{"formula": "CuNiTeO6", "sg": "P42nm", "xc": "HSE06 hybrid DFT", "calculated band gap [eV]": 1.5}
{"formula": "Sc-Co-In compound Sc2Co2In", "sg": "P4/mbm", "xc": "r2SCAN meta-GGA", "calculated band gap [eV]": 0.0}
{"formula": "K2NaTa3O9", "sg": "P-3m1", "xc": "HSE06 hybrid DFT", "calculated band gap [eV]": 3.6}
{"formula": "NaTlSn2F6 (sodium thallium tin fluoride)", "sg": "R3", "xc": "HSE06 hybrid DFT", "calculated band gap [eV]": 4.1}
{"formula": "AcOH", "sg": "R-3m", "xc": "HSE06 hybrid DFT", "calculated band gap [eV]": 4.4}
{"formula": "Pd4InSn2Sb (palladium indium tin antimonide)", "sg": "I4/mmm", "case": "on the lattice of Au4InSn2Sb", "xc": "HSE06 hybrid DFT", "calculated band gap [eV]": 0.0}
{"formula": "CsNiS (cesium nickel sulfide)", "sg": "C2/m", "xc": "HSE06 hybrid DFT", "calculated band gap [eV]": 0.0}
{"formula": "Mn-Fe-Ni-Pd compound Mn3Fe6Ni4Pd2", "sg": "P-1", "case": "on the lattice of Mn3Fe6Co2Ni4", "xc": "GGA-PBEsol", "remark": "doubtful", "calculated band gap [eV]": 0.0}
{"formula": "GeSi3C6", "sg": "Cm", "case": "at 15 GPa", "xc": "HSE06 hybrid DFT", "calculated band gap [eV]": 0.0}
{"formula": "HfZrRh4", "sg": "F-43m", "xc": "GGA-PBEsol", "calculated band gap [eV]": 0.0}
{"formula": "O1 S1 Si1", "sg": "I2_12_12_1", "xc": "HSE06 hybrid DFT", "calculated band gap [eV]": 4.6}
{"formula": "C3 Cl6", "sg": "P-1", "xc": "vdW-DF2", "calculated band gap [eV]": 3.2}
{"formula": "HfTiN (hafnium titanium nitride)", "sg": "C2/m", "xc": "HSE06 hybrid DFT", "calculated band gap [eV]": 0.0}
{"formula": "Cr2SnSe5", "sg": "Pca21", "xc": "r2SCAN+rVV10", "calculated band gap [eV]": 0.5}
{"formula": "LiNbO3-type PbZnO3", "sg": "R3c", "xc": "HSE06 hybrid DFT", "calculated band gap [eV]": 1.2}
{"formula": "C34H44", "sg": "P-1", "case": "at 1.5 GPa", "xc": "HISS", "calculated band gap [eV]": 2.2}